[DFT-HSE06] Al₂GaScN₄ (Cm, No. 8), under uniaxial strain of -4.5% in the [010] direction: theoretical Eg (direct) = 4.571 eV